DFT-PBEsol predicts that ordered SrSe0.2S0.6Te0.2 (Cm, no. 8) has a formation energy of -2.05 eV atom⁻¹.

DFT-r2SCAN gives CsIO3 (Pmn2_1, no. 31) (remark: doubtful: two programs disagree under PBEsol) a formation energy of -1.13 eV atom⁻¹. Experimentally, CsIO3 (phase not stated) has a formation enthalpy of -526.3 kJ/mol (298 K).

DFT-r2SCAN predicts that CrSb2 (Pnnm, no. 58) has a formation energy of -0.08 eV atom⁻¹.

DFT-r2SCAN predicts that La3Si5 (Cmcm, no. 63) has a formation energy of -0.70 eV atom⁻¹.

DFT (LDA) predicts that SnCu2MgSeTe3 (Cm, no. 8) (remark: doubtful: it includes the strain energy of another functional's geometry) has a formation energy of -0.28 eV atom⁻¹.

DFT-r2SCAN gives Be7H12F2 (P3_2, no. 145) a formation energy of -0.54 eV atom⁻¹.

r²SCAN+U gives V2AlScO6 (P1, no. 1) a formation energy of -3.04 eV atom⁻¹.

DFT-HSE06 gives ordered In2S2Te0.5Se0.5 (C2/m, no. 12) a formation energy of -0.49 eV atom⁻¹.